Calculated properties

Formula & Symmetry & Theory & Remark & Result \\
\hline
LiZnNb₃O₉ & Cc & r2SCAN meta-GGA & - & unit cell volume (56 atoms) 650.2 Å³; volume per atom 11.61 Å³ \\
ordered Mg₀.₆₂₅Zn₀.₃₇₅Se & R3m & MACE-MPA-0+D3(BJ) (machine-learned potential) & - & unit cell volume (hexagonal axes) 929.0 Å³; number of atoms in the cell 48 \\
Sn₃Ge₅ & P4̄3m & r2SCAN+rVV10 & - & volume of the unit cell 216.4 Å³; number of formula units Z 1 \\
SiGe & P3m1 & DFT-LDA & - & volume of the unit cell 164.8 Å³; number of formula units Z 4 \\
ordered Na₀.₂₅Li₀.₇₅H₂N & C2 & DFT (PBE) & - & unit cell volume (32 atoms) 296.3 Å³ \\
CaB₂C₂ & Pnnm & MACE-MPA-0 (machine-learned potential) & - & unit-cell volume (Z = 2) 111.1 Å³ \\
Re₂₀Zn₃Al₇ & Cmmm & r2SCAN meta-GGA & - & unit-cell volume 853.2 Å³; number of atoms in the cell 60 \\
Ca(N₃)₂ (calcium azide) & Fddd & r2SCAN meta-GGA & - & unit-cell volume (56 atoms) 736.4 Å³; volume per atom 13.15 Å³ \\
Mn₃Fe₄Co & Pmm2 & DFT (PBEsol) & doubtful & volume of the conventional unit cell (Z = 1) 80.28 Å³ \\
NaSn₃P₃ & Pmc2₁ & r2SCAN+rVV10 & - & unit cell volume 368.5 Å³; number of formula units Z 2 \\
Pb₂CuS₃ & Immm & DFT-LDA & - & volume of the unit cell (Z = 2) 257.3 Å³ \\
Sc2ZnAl & P4/mmm & DFT (PBEsol) & - & volume of the unit cell 73.56 Å³; number of atoms in the cell 4 \\
NaPSe3 & C2/m & SevenNet-0 (machine-learned potential) & - & unit cell volume 589.4 Å³; number of atoms in the cell 20 \\
LiSrVF₆ & P3̄1c & r2SCAN+U & - & cell volume 244.8 Å³; number of formula units Z 2 \\
La₂InTe & Cmcm & r2SCAN meta-GGA & - & volume of the conventional unit cell (Z = 4) 541.6 Å³ \\
Eu5Pt2Ga3 & Cmcm & PBE+U & - & volume of the conventional unit cell 1141 Å³; number of atoms in the cell 40 \\
La2ZnTiO6 & P21/c & r2SCAN meta-GGA & - & cell volume (20 atoms) 247.2 Å³; volume per atom 12.36 Å³ \\
Ti2CGe MAX phase & P63/mmc & PET-OMat-S (machine-learned potential) & - & unit cell volume 107.5 Å³; number of atoms in the cell 8 \\
W₃TiSi₅ & Cm & SevenNet-l3i5 (machine-learned potential) & - & unit cell volume (Z = 2) 254.0 Å³ \\
Ca₂MgCdO₄ & Cmmm & r2SCAN+D3(BJ)-ATM & - & unit cell volume 197.9 Å³; number of formula units Z 2; volume per atom 12.37 Å³ \\
AlCu6 & C2/m & MACE-MPA-0 (machine-learned potential) & - & cell volume (14 atoms) 172.4 Å³ \\
α-aluminum phosphate & - & DFT (PBE) & - & volume of the conventional unit cell 247.0 Å³; number of atoms in the cell 18 \\
CaNiGe & Pnma & r2SCAN meta-GGA & - & conventional cell volume (12 atoms) 237.6 Å³ \\
TaSn4S6Se4 & P3m1 & rVV10 & - & unit-cell volume (15 atoms) 363.0 Å³ \\